Computed values

formula; space group; functional; result; experiment
BaZnCr2O8; R-3; HSE06 hybrid DFT; "theoretical least direct gap 4.15 eV; theoretical band gap with spin-orbit coupling 4.11 eV"; -
AgGaO(SeO4); C2/c; HSE06 hybrid DFT; "theoretical least direct gap 2.68 eV; theoretical band gap with spin-orbit coupling 2.47 eV"; -
SrGaMoO5; C2/c; r2SCAN+U; theoretical least direct gap 1.28 eV; -
BaB6; Pm-3m; r2SCANh; theoretical least direct gap 0.46 eV; -
WO3; Pbcn; HSE06 hybrid DFT; "theoretical least direct gap 2.90 eV; theoretical band gap with spin-orbit coupling 2.83 eV; theoretical least direct gap with spin-orbit coupling 2.83 eV"; "WO3 (P21/c): smallest direct gap = 3.5 eV (direct optical gap, photoelectrochemical); WO3 (phase not stated): band gap = 2.8 eV (indirect, approximate)"
C10H8O2; P-1; HSE06 hybrid DFT; "theoretical least direct gap 3.84 eV; theoretical band gap with spin-orbit coupling 3.78 eV"; -
NaLa2SbO6; P21/c; HSE06 hybrid DFT; theoretical least direct gap 5.98 eV; -
Tl2ThI4Br2; C2/m; r2SCAN+rVV10; "theoretical least direct gap 3.29 eV; theoretical band gap with spin-orbit coupling 2.71 eV"; -